According to PET-OMAD-S (machine-learned potential), Ta2MoCN2 in Amm2 has a unit cell volume (12 atoms) of 134.5 Å³. At the HSEsol level, Sr4PbO5 in I4 shows a conventional cell volume (Z = 2) of 335.0 Å³. At the vdW-DF level, cesium hexafluoronickelate(IV) in Fm-3m shows a volume of the unit cell of 711.8 Å³ and a number of formula units Z of 4. At the DFT (PBEsol) level, ordered In0.5Ga0.5N in Pmc2_1 shows a unit-cell volume of 106.3 Å³, a number of atoms in the cell of 8 and a volume per atom of 13.29 Å³. At the r2SCAN+rVV10 level, GaAsO3 in P6_322 shows a cell volume V (20 atoms) of 261.2 Å³. At the PET-OMat-S (machine-learned potential) level, Y5AlN6 in P-6m2 shows a cell volume (12 atoms) of 195.6 Å³ and a volume per atom of 16.30 Å³. According to DFT (PBEsol), YLuNBi in P4/nmm has a unit-cell volume (8 atoms) of 176.7 Å³ and a volume per atom of 22.08 Å³. At the DFT (r2SCAN) level, YFe2 in Fd-3m (remark: doubtful) shows a unit cell volume of 396.9 Å³, a number of atoms in the cell of 24 and a volume per atom of 16.54 Å³. According to BLYP, Sc2AlGaN4 in C2/m has a volume of the unit cell (16 atoms) of 171.8 Å³. At the DFT (r2SCAN) level, LaPdP in P-6m2 shows a unit-cell volume (Z = 1) of 63.54 Å³. At the PET-MAD-S 1.6 (machine-learned potential) level, ZrWO5 in I4mm shows a unit cell volume of 271.2 Å³ and a number of atoms in the cell of 14. At the SevenNet-l3i5 (machine-learned potential) level, BeZn4Se2Te3 in Cm shows a cell volume V of 516.3 Å³ and a number of atoms in the cell of 20. According to DFT (LDA), ilmenite-type magnesium metagermanate has a unit cell volume (hexagonal axes) of 285.1 Å³ and a number of atoms in the cell of 30. At the PET-OMat-S (machine-learned potential) level, Ti2Ni2AlSb in R3m shows a cell volume V (hexagonal axes, 18 atoms) of 297.8 Å³. At the optB88-vdW level, LaIrIn2 in Cmcm shows a cell volume V of 379.8 Å³ and a number of formula units Z of 4. According to PET-OMat-S (machine-learned potential), LuNiIn2 in Cmcm has a unit cell volume (Z = 4) of 324.7 Å³. At the r2SCAN+rVV10 level, Pb4O2SBr2 in C2/m shows a unit cell volume of 453.9 Å³, a number of atoms in the cell of 18 and a volume per atom of 25.22 Å³. According to DFT (r2SCAN), Ba2Ni in Pa-3 has a volume of the unit cell of 461.3 Å³ and a number of atoms in the cell of 12. According to LAK, GePb4C in P3m1 has a conventional cell volume of 186.8 Å³ and a number of atoms in the cell of 6. According to BLYP, α-quartz-type gallium arsenate has a unit-cell volume of 274.7 Å³ and a number of formula units Z of 3. According to r2SCAN+D4, Sr7CaAs4 in C2/m has a unit cell volume of 765.5 Å³ and a number of formula units Z of 2. According to DFT (PBEsol), BaSeO3 in P21/m has a unit-cell volume of 170.2 Å³ and a number of formula units Z of 2. According to DFT (r2SCAN), NaZn4As3 in R-3m has a conventional cell volume (hexagonal axes, Z = 3) of 485.3 Å³ and a volume per atom of 20.22 Å³. At the r2SCAN+rVV10 level, NiAs-type ScTe in P63/mmc shows a cell volume (Z = 2) of 101.5 Å³.